Simulation summary

Calculations on V(N) in monoclinic hafnium(IV) nitride (C2/m, #12) (Wyckoff 4i, at 0.15 0 0.34 in direct coordinates) with DD-RSH-CAM (remark: further charges may be stable) yield a (3+/2+) charge transition level above the VBM of 1.38 eV and a (3+/2+) charge transition level below the CBM of 0.61 eV.